Computed values

| Compound | Space group | Theory | Distance to the next valence band of its spin [eV] |
|---|---|---|---|
| vanadium monosulfide (VS) | Cmcm | r²SCAN | 0.00 |
| EuGd<sub>2</sub>BeO<sub>5</sub> | P2<sub>1</sub>/c | r²SCAN | 0.00 |
| CoPaNpS<sub>4</sub> | P-1 | r²SCAN | 0.55 |
| AgBi<sub>2</sub>F<sub>8</sub> | C2/m | r²SCAN | 0.05 |
| SrLaCuGaO<sub>5</sub> | Cm | r²SCAN | 0.75 |
| Tl<sub>3</sub>OsBr<sub>7</sub> | P1 | r²SCAN+rVV10 | 0.29 |
| CaAg<sub>2</sub>NpCl<sub>8</sub> | P2/m | r²SCAN+rVV10 | 0.07 |
| cubic CsMnF3 | Pm-3m | r²SCAN+U | 0.00 |